Simulation summary

Pt₂InGe (Pmmn) / r²SCAN / absorption of a small sphere in water (400 to 700 nm) 16 μm²/μm³ / absorption of a small sphere in water (700 to 1350 nm) 7.9 μm²/μm³
TiPd4Zn2In (P4/mmm) / r²SCAN / absorption of a small sphere in water (400 to 700 nm) 15 μm²/μm³ / absorption of a small sphere in water (700 to 1350 nm) 6.7 μm²/μm³
HfTiCu (P4/mmm) / r²SCAN / absorption of a small sphere in water (400 to 700 nm) 14 μm²/μm³ / absorption of a small sphere in water (700 to 1350 nm) 4.4 μm²/μm³
HfBi (Pmmn) / r2SCAN+rVV10 / absorption of a small sphere in water (400 to 700 nm) 12 μm²/μm³ / absorption of a small sphere in water (700 to 1350 nm) 5.2 μm²/μm³